Computed values

Sb₂P₃O₁₂ (R3̄, #148)
functional: r2SCAN meta-GGA
lattice vibrational free energy at 50 K: 91 meV per atom
lattice vibrational free energy at 100 K: 89 meV per atom
lattice vibrational free energy at 200 K: 81 meV per atom
lattice vibrational free energy at 298 K: 66 meV per atom
lattice vibrational free energy at 600 K: -10 meV per atom
lattice vibrational free energy at 1000 K: -162 meV per atom

Pt₈Ti (I4/mmm, #139)
functional: r2SCAN meta-GGA
lattice vibrational free energy at 50 K: 24 meV per atom
lattice vibrational free energy at 100 K: 19 meV per atom
lattice vibrational free energy at 200 K: -4 meV per atom
lattice vibrational free energy at 298 K: -38 meV per atom
lattice vibrational free energy at 600 K: -187 meV per atom
lattice vibrational free energy at 1000 K: -445 meV per atom